Simulation summary

ZnIr4Sc5 in #123 by DFT-r2SCAN → volume 16.9 Å3/atom
SnPb2STe2 in #156 by DFT-PBEsol → volume 29.8 Å3/atom